Compound; Space group; Method; Remark; Result
BaPrMn2O6; P4/mmm, no. 123; r2SCAN+U; -; "unit cell volume 118.8 Å³; number of atoms in the cell 10; volume per atom 11.88 Å³"
Ta3W; P4/mmm, no. 123; r2SCAN; -; "cell volume V 209.4 Å³; number of atoms in the cell 12"
Mn2MoGa; Fm-3m, no. 225; PBEsol; -; unit cell volume (16 atoms) 197.6 Å³
LuTiNbO6; Cm, no. 8; r2SCAN; -; "unit cell volume 228.1 Å³; number of atoms in the cell 18"
PtCo2RuAl4; I4/mmm; PET-OMat-S (machine-learned potential); -; unit cell volume (Z = 4) 412.0 Å³
CaRhF6; R-3, no. 148; PBEsol; doubtful; conventional cell volume (hexagonal axes, Z = 3) 370.8 Å³
Al7O2F17; C2/c, no. 15; r2SCAN; -; cell volume (Z = 4) 1167 Å³
Cu3Se2; R32, no. 155; r2SCAN; -; "unit-cell volume (hexagonal axes, Z = 3) 252.1 Å³; volume per atom 16.81 Å³"
Sn7Ge16RuO48; P1; r2SCAN; -; "unit cell volume 949.0 Å³; number of formula units Z 1; volume per atom 13.18 Å³"
ZrVMo2N4; P3m1, no. 156; optPBE-vdW; -; volume of the conventional unit cell (8 atoms) 83.13 Å³
LaY3Sc4Pt8; I4/mmm, no. 139; PBEsol; -; "cell volume V 616.2 Å³; number of atoms in the cell 32; volume per atom 19.26 Å³"
IrPd11Au4Sn13Sb3; P3m1, no. 156; LDA; -; conventional cell volume (32 atoms) 634.9 Å³
In3GaN4; Pm, no. 6; GFN1-xTB (tight binding); -; "cell volume 128.8 Å³; number of formula units Z 1"
CsCl-type RbI; Pm-3m, no. 221; SevenNet-l3i5+D3(BJ) (machine-learned potential); -; "unit-cell volume 84.32 Å³; number of atoms in the cell 2"
In2Al2GaN4As; Imm2, no. 44; PBEsol; -; cell volume V (20 atoms) 284.3 Å³
Ca3MgHg4As4; P1, no. 1; MACE-MPA-0 (machine-learned potential); -; conventional cell volume (12 atoms) 310.6 Å³